| Formula | Space group | Theory | Result |
|---|---|---|---|
| Bi1 Cd1 Cl6 Tl1 | P312, No. 149 | r²SCAN+SOC | conventional cell volume 289.9 Å³; number of formula units Z 1 |
| P6 Te2 Zr7 | P-3m1, No. 164 | r²SCAN+rVV10 | conventional cell volume (15 atoms) 308.7 Å³ |
| Co1 Mg1 Pd6 | P4/mmm, No. 123 | r²SCAN | unit cell volume (8 atoms) 117.6 Å³ |
| N3 Nb1 Ti2 | I4/mmm, No. 139 | PBEsol | volume of the conventional unit cell (12 atoms) 117.0 Å³ |
| Be3 Co2 Gd1 | P6/mmm, No. 191 | r²SCAN | volume of the unit cell (Z = 1) 73.68 Å³; volume per atom 12.28 Å³ |
| O1 Ra2 Rb2 S2 | Cm, No. 8 | r²SCAN+D4 | unit-cell volume 531.8 Å³; number of formula units Z 2; volume per atom 37.99 Å³ |
| Ag1 As1 Ba1 | P63/mmc, No. 194 | PBE+D3 | unit cell volume 164.6 Å³; number of formula units Z 2 |
| Ag1 S2 Tl1 | C2/m, No. 12 | PET-MAD-S 1.6 (machine-learned potential) | unit cell volume 166.5 Å³; number of formula units Z 2 |